ordered zincblende In₀.₅Ga₀.₅As, interstitial F diffusion, charge state -1 / DFT-HSE06 (remark: The lowest form's or the saddle's largest moves, in the smaller cell and then in HSE06, add up to over 0.8 Å, so HSE06's value is less sure) / ΔE_m for migration in the (0 0 1) plane 0.66 eV